## CuSc2Se4 (Fd-3m)
r²SCAN+rVV10 results
work of adhesion to Ag(001) by r2SCAN+rVV10: 1.64 J/m²